Calculated properties

GdY3V4O16 [C222] by r²SCAN → field gradient Vzz (Gd) 6.69 ×10²¹ V/m², field gradient's asymmetry (Gd) 0.17, quadrupole coupling size (Gd) 206 MHz, highest NQR line (Gd) 103 MHz
orthorhombic SrRhC$_{2}$ [Amm2] by r²SCAN → field gradient Vzz (C) -3.51 ×10²¹ V/m², field gradient's asymmetry (C) 0.38